We ran r²SCAN+rVV10 shifted to the HSE06 gap on triclinic C34H32N2S2 in P-1 and found that its refractive index at long wavelengths is 2.05, its electronic permittivity is 4.21, its refractive index at 589 nm is 2.51, its birefringence at long wavelengths is 1.003, its birefringence at 589 nm is 1.920 and its onset of direct absorption at 1 per μm is 2.45 eV.
We ran r²SCAN+rVV10 shifted to the HSE06 gap on NaGa3Te5 in R32 and found that its refractive index at long wavelengths is 2.85, its electronic permittivity is 8.12, its refractive index at 589 nm is 3.33, its birefringence at long wavelengths is 0.054, its birefringence at 589 nm is 0.012 and its onset of direct absorption at 1 per μm is 2.04 eV.
When CsNpSn2Br8 in P-1 is calculated with r²SCAN+rVV10 shifted to the HSE06 gap, the refractive index at long wavelengths is 1.98, the electronic permittivity is 3.90, the refractive index at 589 nm is 2.05, the birefringence at long wavelengths is 0.114, the birefringence at 589 nm is 0.142 and the Abbe number is 16.
When MgAl2S4 in I-4 is calculated with r²SCAN shifted to the HSE06 gap, the refractive index at long wavelengths is 2.07, the electronic permittivity is 4.28, the refractive index at 589 nm is 2.13, the birefringence at long wavelengths is 0.006, the birefringence at 589 nm is 0.009 and the Abbe number is 26.
We ran r²SCAN+rVV10 shifted to the HSE06 gap on Cs3Y2PuSe6 in C2/m and found that its refractive index at long wavelengths is 2.15, its electronic permittivity is 4.62, its refractive index at 589 nm is 2.23, its birefringence at long wavelengths is 0.088, its birefringence at 589 nm is 0.115 and its onset of direct absorption at 1 per μm is 2.85 eV.
We ran r²SCAN+U shifted to the HSE06 gap on monoclinic K2CoCl2F4 in C2/m and found that its refractive index at long wavelengths is 1.82, its electronic permittivity is 3.29, its refractive index at 589 nm is 1.97, its birefringence at long wavelengths is 0.378, its birefringence at 589 nm is 0.611 and its onset of direct absorption at 1 per μm is 2.80 eV.
We ran r²SCAN shifted to the HSE06 gap on scheelite-type RbRuO4 and found that its refractive index at long wavelengths is 1.98, its electronic permittivity is 3.91, its refractive index at 589 nm is 2.01, its birefringence at long wavelengths is 0.057, its birefringence at 589 nm is 0.204 and its onset of direct absorption at 1 per μm is 1.77 eV.
When LaAcS4 in Cm is calculated with r²SCAN+rVV10 shifted to the HSE06 gap, the refractive index at long wavelengths is 2.43, the electronic permittivity is 5.93, the refractive index at 589 nm is 2.57, the birefringence at long wavelengths is 0.329, the birefringence at 589 nm is 0.418 and the Abbe number is 14.
When triclinic C8H6EuNO8 in P-1 is calculated with r²SCAN+rVV10 shifted to the HSE06 gap, the refractive index at long wavelengths is 1.72, the electronic permittivity is 2.94, the refractive index at 589 nm is 1.77, the birefringence at long wavelengths is 0.343, the birefringence at 589 nm is 0.393 and the Abbe number is 11.
When triclinic C9H10ClFO2S in P-1 is calculated with r²SCAN+rVV10 shifted to the HSE06 gap, the refractive index at long wavelengths is 1.73, the electronic permittivity is 2.98, the refractive index at 589 nm is 1.76, the birefringence at long wavelengths is 0.282, the birefringence at 589 nm is 0.312 and the Abbe number is 31.
When tetragonal C24H20AsI in I-4 is calculated with r²SCAN+rVV10 shifted to the HSE06 gap, the refractive index at long wavelengths is 1.88, the electronic permittivity is 3.52, the refractive index at 589 nm is 1.95, the birefringence at long wavelengths is 0.080, the birefringence at 589 nm is 0.102 and the Abbe number is 15.
When monoclinic Sr5Cr3O12F in P21 is calculated with r²SCAN+U shifted to the HSE06 gap, the refractive index at long wavelengths is 1.88, the electronic permittivity is 3.53, the refractive index at 589 nm is 1.97, the birefringence at long wavelengths is 0.016, the birefringence at 589 nm is 0.029 and the onset of direct absorption at 1 per μm is 2.34 eV.
When rhombohedral Na4Er3InO8 in R-3m is calculated with r²SCAN shifted to the HSE06 gap, the refractive index at long wavelengths is 1.82, the electronic permittivity is 3.30, the refractive index at 589 nm is 1.85, the birefringence at long wavelengths is 0.085, the birefringence at 589 nm is 0.092 and the Abbe number is 38.
We ran r²SCAN+U shifted to the HSE06 gap on rhombohedral Li2MgVF6 in R3 and found that its refractive index at long wavelengths is 1.44, its electronic permittivity is 2.07, its refractive index at 589 nm is 1.45, its birefringence at long wavelengths is 0.000, its birefringence at 589 nm is 0.000 and its Abbe number is 96.
We ran r²SCAN+rVV10 shifted to the HSE06 gap on orthorhombic BaSbO2At in Cmcm and found that its refractive index at long wavelengths is 2.16, its electronic permittivity is 4.68, its refractive index at 589 nm is 2.25, its birefringence at long wavelengths is 0.083, its birefringence at 589 nm is 0.088 and its Abbe number is 19.
When MnOSe in Pnma is calculated with r²SCAN+rVV10 shifted to the HSE06 gap, the refractive index at long wavelengths is 3.39, the electronic permittivity is 11.5, the refractive index at 589 nm is 4.52, the birefringence at long wavelengths is 0.926, the birefringence at 589 nm is 2.142 and the onset of direct absorption at 1 per μm is 1.58 eV.